{"formula": "orthorhombic Ba1 Cu1 Se1 Te2 Y1", "sg": "Cmcm, orthorhombic", "case": "La-for-Ba substitution", "xc": "r2SCAN+rVV10 with HSE06 band edges", "donor level (0/+) above Ev [eV]": 1.24, "donor level (0/+) below Ec [eV]": 0.03}
{"formula": "cubic ZrN (100) grown on zircon-type ZrSiO₄ (110)", "xc": "r2SCAN+rVV10", "shortest interatomic distance across the interface [Å]": 2.20, "interface dipole potential step ΔV [eV]": -1.88}